crystal  space group  case  functional  κ$_{l}$,avg (300 K, phonon BTE, r2SCAN) [W/(m K)]  smallest principal value of the lattice thermal conductivity tensor at 300 K calculated with the r²SCAN functional [W/(m K)]  lattice thermal conductivity anisotropy κ$_{max}$/κ$_{min}$ at 300 K (r2SCAN)  mean relative phonon linewidth at 300 K (r2SCAN) [%]  ratio of coherence conductivity κ$_{c}$ to total lattice thermal conductivity κ$_{L}$ at 300 K (BTE with the r2SCAN functional) [%]
CuMg$_{2}$InSe$_{4}$  Pmn2$_{1}$  temperature: 300  Boltzmann equation in r²SCAN  5.18  4.60  1.2  1.5  2.00